Q: What does DFT (r2SCAN) give for Tl2CdO4 (thallium cadmium oxide) (Fd-3m) (remark: the crystal is unstable)?
A: The decomposition energy per O2 released is 1.75 eV per molecule.

Task: estimate the a search for the first decomposition (r²SCAN), in part estimated by learned potentials result for LiTlCaO3 (lithium thallium calcium oxide) (Imm2) (remark: the crystal is unstable).
Answer: decomposition energy per O2 released 1.35 eV per molecule

Q: What does DFT (r2SCAN) give for cubic double perovskite OsMgBa2O6?
A: The decomposition energy per O2 released is 5.10 eV per molecule and the first-step weight loss due to O2 release is 8.2 %.

Task: estimate the DFT (r2SCAN) result for cubic double perovskite barium magnesium rhenium oxide.
Answer: decomposition energy per O2 released 6.74 eV per molecule and first-step weight loss due to O2 release 8.3 %

Task: estimate the DFT (r2SCAN) result for LiRa2IO6 (Fm-3m).
Answer: decomposition energy per O2 released 2.69 eV per molecule and first-step weight loss due to O2 release 9.4 %

Q: What does DFT (r2SCAN) give for BaLaNiO4 (barium lanthanum nickel oxide) (I4mm) (remark: the crystal is unstable)?
A: The decomposition energy per O2 released is 2.31 eV per molecule.

Q: What does DFT (r2SCAN) give for Li3Y2Co9O18 (C2/m) (species: O2, start: crystal) (remark: the crystal is unstable)?
A: The decomposition energy per O2 released is 1.24 eV per molecule.